Calculated properties

FeNiP2Br2 (Pm)
functional: PET-MAD-S 1.6 (machine-learned potential)
unit cell volume (Z = 1): 103.6 Å³
volume per atom: 17.26 Å³

MoZn15 (P-6m2)
functional: r²SCAN+rVV10
cell volume V (16 atoms): 224.5 Å³
volume per atom: 14.03 Å³